{"formula": "IrLaO6Sr2", "sg": "C2/m", "xc": "r²SCAN", "largest local spin moment inside an integration sphere [μB]": 0.83}
{"formula": "CdCoO4Pb", "sg": "Imma", "xc": "r2SCAN+U", "largest local spin moment inside an integration sphere [μB]": 2.64, "energy change from the most favourable altermagnetic order to the most favourable competing order [meV per magnetic atom]": -3.9}
{"formula": "BiCm3O3", "sg": "C2/m", "xc": "r²SCAN", "largest local spin moment inside an integration sphere [μB]": 6.35}
{"formula": "Mn12Sc", "sg": "I-4m2", "xc": "r²SCAN", "largest local spin moment inside an integration sphere [μB]": 3.76, "energy change from the most favourable altermagnetic order to the most favourable competing order [meV per magnetic atom]": -11}
{"formula": "Bi2NbTi5", "sg": "I4/mmm", "xc": "r²SCAN", "largest local spin moment inside an integration sphere [μB]": 0.77}